First-principles data

Sc3Mg2Ir (Cmmm) by DFT (r2SCAN) -> electronic density of states at the Fermi level N(EF) 0.59 per eV per atom
K3Li2F7 (P2/m) by DFT (r2SCAN) -> electronic density of states at the Fermi level N(EF) 0.39 per eV per atom
CaAu4Zn2Sn (R-3m) by DFT (r2SCAN) -> electronic density of states at the Fermi level N(EF) 0.39 per eV per atom
SrYSi3 (Cmcm) by DFT (r2SCAN) -> electronic density of states at the Fermi level N(EF) 0.47 per eV per atom
Ba2Pd4GeSb3 (P-4m2) by DFT (r2SCAN) -> electronic density of states at the Fermi level N(EF) 0.52 per eV per atom
La3Mg3PdAu2 (P-62m) by DFT (r2SCAN) -> electronic density of states at the Fermi level N(EF) 0.81 per eV per atom
HfPd5Ge (P4/mmm) by DFT (r2SCAN) -> electronic density of states at the Fermi level N(EF) 0.20 per eV per atom
Ba3Pd3Pt (C2/m) by DFT (r2SCAN) -> electronic density of states at the Fermi level N(EF) 0.37 per eV per atom
ZrAuSn2 (P4/nmm) by DFT (r2SCAN) -> electronic density of states at the Fermi level N(EF) 0.46 per eV per atom
CaRh3B2 (P6/mmm) by DFT (r2SCAN) -> electronic density of states at the Fermi level N(EF) 0.18 per eV per atom
Ga5Al7 (C2/m) by DFT (r2SCAN) -> electronic density of states at the Fermi level N(EF) 0.36 per eV per atom
Y2NiC4 (Ibam) by DFT (r2SCAN) -> electronic density of states at the Fermi level N(EF) 0.20 per eV per atom